[r2SCAN] crystalline Ni2Al3: relative volume of formation = -1.73 %, enthalpy of formation = -309.5 kJ/mol, energy relative to competing phases = -12.5 kJ/mol, modulus of elasticity = 244 GPa, bulk modulus of elasticity = 145 GPa, polycrystalline shear modulus = 100 GPa
[a learned potential, harmonic, at constant volume, without any electrons' part, on a structure that the potential relaxed and DFT didn't] Ta2N in P-31m: MLIP harmonic C_V(298 K) = 60.6 J/(mol K); vs expt.: Ta2N (phase not stated): heat capacity 16.202 cal/(mol K) (298 K)
[PBEsol+DMFT] Pd3Hf5 in P4/mmm: γ_el = 15.408 mJ/(mol K²)
[r2SCAN] Ag4Sr3Ge2 in C2/m: energy above the hull (EAH) = 45 meV/atom, E_coh = 3.13 eV atom⁻¹, density of states at the Fermi level = 0.47 per eV per atom, γ_band = 10.08 mJ/(mol K²), crystal density = 5.90 g/cm³
[r2SCAN+rVV10] AgSb2TeS3 in R-3m: energy above the hull (EAH) = 86 meV/atom, E_coh = 3.09 eV atom⁻¹, density of states at the Fermi level = 0.34 per eV per atom, γ_band = 5.60 mJ/(mol K²), crystal density = 5.32 g/cm³, DFT+SOC formation energy = -0.152 eV atom⁻¹
[r2SCAN] GaMgBa in Pnma: energy above the hull (EAH) = 47 meV/atom, E_coh = 2.52 eV atom⁻¹, density of states at the Fermi level = 0.94 per eV per atom, γ_band = 6.69 mJ/(mol K²), crystal density = 4.33 g/cm³
[PBEsol+DMFT] Sn2V in I4/mcm: γ_el = 9.375 mJ/(mol K²)
[r2SCAN] BiCrMg14 in Amm2: energy above the hull (EAH) = 70 meV/atom, E_coh = 1.84 eV atom⁻¹, density of states at the Fermi level = 0.36 per eV per atom, γ_band = 13.6 mJ/(mol K²), crystal density = 2.78 g/cm³, DFT+SOC formation energy = 0.026 eV atom⁻¹